Computed values

When Na2Li3FeO4 [Pnnm] is calculated with r2SCAN+U and HSE06, the electronic permittivity is 2.94, the ionic permittivity is 6.97, the refractive index is 1.71, the birefringence is 0.022, the reflectance below the gap is 0.069 and the electronic polarisability is 10.0 Å³ per formula unit. We ran r2SCAN+rVV10 on Ge2SbS3 [P2_1/m] and found that its plasma frequency is 1.90 eV, its rms Fermi velocity is 3.86 ×10⁵ m/s, its resistivity times mean free path is 57.0 ×10⁻¹⁶ Ω m², its lowest plasma frequency is 0.72 eV, its highest plasma frequency is 2.69 eV and its resistivity times mean free path along best axis is 28.2 ×10⁻¹⁶ Ω m².